First-principles data

crystal	symmetry	theory	calculated minimum direct gap minus fundamental gap from G0W0, excluding exciton binding [eV]
yttrium titanium tungsten oxide Y2TiWO8	C2	G₀W₀@r2SCAN	0.14